First-principles data

Formula, Space group, Method, Result
AgTlAt₂, No. 140, r²SCAN+rVV10, unit-cell volume (16 atoms) 559.2 Å³; volume per atom 34.95 Å³
Sn₃Si₂, No. 160, r²SCAN+D3(BJ)-ATM, unit-cell volume (hexagonal axes) 852.6 Å³; number of formula units Z 6; volume per atom 28.42 Å³
V₄Mn₃Mo, No. 229, PBEsol, unit-cell volume 194.2 Å³; number of atoms in the cell 16
Mg₃IrO₆, No. 148, r²SCAN, unit-cell volume (hexagonal axes) 649.2 Å³; number of formula units Z 6
Cd₃Y₂Pb₃, No. 187, PBEsol, unit-cell volume 218.5 Å³; number of atoms in the cell 8
Cs₃AuF₆, No. 12, PBEsol, unit-cell volume (20 atoms) 458.8 Å³
Ni₂IrZn₂, No. 12, r²SCAN, unit-cell volume 493.2 Å³; number of atoms in the cell 40
La₂ZnCu₃, No. 25, PET-OMat-S (machine-learned potential), unit-cell volume 127.3 Å³; number of atoms in the cell 6
Ba₄Li₈SnBiAs₆, No. 121, r²SCAN, unit-cell volume 920.2 Å³; number of formula units Z 2
MgZnO2, C2/m, MACE-MPA-0 (machine-learned potential), unit-cell volume (24 atoms) 238.0 Å³
HfTlAlBi₂, No. 115, PET-OMAD-S (machine-learned potential), unit-cell volume (5 atoms) 154.8 Å³
ordered Na₀.₅Li₀.₅AgTe, No. 164, PBE, unit-cell volume 147.5 Å³; number of atoms in the cell 6; volume per atom 24.58 Å³